[DFT (LDA)] SrO (P63/mmc), started as wurtzite: softest optical mode frequency at q = 0 (negative if unstable) = 125.3 1/cm, mean coefficient of linear thermal expansion at T = 300 K = 8.569 ppm/K, linear thermal expansivity normal to the c-axis at 300 K = 6.932 ppm/K, linear thermal expansion coefficient parallel to the c axis at 300 K = 11.84 ppm/K, Grüneisen parameter at 300 K = 1.139, molar heat capacity at constant pressure and 300 K = 44.30 J/(mol K) [measured: SrO (B1, Fm-3m): heat capacity 45.4 J/(mol K) (298 K); SrO (Fm-3m): linear thermal expansion coefficient 13.9 10⁻⁶/K (293 to 1473 K), Grüneisen parameter 1.74; SrO (NaCl type, Fm-3m): linear thermal expansion coefficient 13.7 10⁻⁶/K (273 to 573 K); SrO (cubic, Fm-3m): linear thermal expansion coefficient 13.5 10⁻⁶/K (293 to 923 K)]